Crystal & Space group & System & Theory & Remark & Result \\
\hline
Ti2HfBi & No. 123 & keeping the Ti2TaBi lattice & PBEsol & - & lowest optical phonon at the zone centre (negative if imaginary) 108.7 cm⁻¹ \\
rubidium auride oxide (Rb3AuO) & No. 194 & - & r2SCAN+rVV10 & - & energy above hull 19 meV/atom; cohesive energy 2.59 eV/atom; density 4.94 g/cm³; formation energy with spin-orbit coupling -0.732 eV/atom \\
FrZnAs & No. 187 & (11-20) surface plane, t_film = 6.4 Å & HSE06 & - & surface ionization energy 3.70 eV \\
MgCu2-type ZrZn2 & - & - & r2SCAN & - & reflectance (450 nm) 42 %; reflectance (550 nm) 51 %; reflectance (633 nm) 59 %; reflectance (650 nm) 59 % \\
Ga4AsP3 & P-43m & C on As's site, in the growth that favours it most & r2SCAN with HSE06 band edges & - & formation energy with Fermi level in mid gap 1.20 eV \\
Li5CeTe4 & No. 71 & - & r2SCAN+rVV10 shifted to the HSE06 gap & - & refractive index at long wavelengths 2.27; electronic permittivity 5.17; refractive index at 589 nm 2.41; birefringence at long wavelengths 0.108; birefringence at 589 nm 0.155; onset of direct absorption at 1 per μm 2.86 eV \\
Ta6FeIn & No. 200 & - & r2SCAN & - & largest spin moment within a sphere 2.53 μB \\
ScIn2VO6 & R3 & - & r2SCAN+U shifted to the HSE06 gap & - & refractive index at 589 nm (across c) 2.13; refractive index at 589 nm (along c) 2.06 \\
melt-quenched amorphous B20Co8Fe72 & - & - & r2SCAN & a learned potential made the glass & harmonic heat capacity (100 K) 0.232 J/(g K); harmonic heat capacity (150 K) 0.332 J/(g K); harmonic heat capacity (200 K) 0.392 J/(g K); harmonic heat capacity (250 K) 0.430 J/(g K); harmonic heat capacity (300 K) 0.455 J/(g K); harmonic heat capacity (400 K) 0.484 J/(g K) \\
Ca2Au7 & Cmcm & - & r2SCAN & - & states at the Fermi level 0.30 per eV per atom \\
La4Sb2PS & No. 10 & - & r2SCAN+rVV10 & - & states at Fermi level with spin-orbit coupling 0.30 per eV per atom \\
rutile-like cobalt dicyanamide & - & - & r2SCAN & - & magnetic moment 0.27 μB/atom \\